| Compound | Space group | Case | Theory | Result |
|---|---|---|---|---|
| CrAu5 | Cmmm | (010) surface | DFT-r2SCAN | adsorption energy of H by r2SCAN 0.16 eV; adsorption energy of N by r2SCAN 2.04 eV; adsorption energy of H less that of N by r2SCAN -1.89 eV |
| Ni9Zn2Ga6Al | P1, #1 | - | DFT-r2SCAN | adsorption energy of H by r2SCAN -0.51 eV; adsorption energy of CH3 by r2SCAN 0.68 eV; adsorption energy of H less that of CH3 by r2SCAN -1.19 eV |
| Mg2IrGe(11-20) slab | P63/mmc, #194 | slab: large | DFT-r2SCAN | adsorption energy of H by r2SCAN -0.799 eV |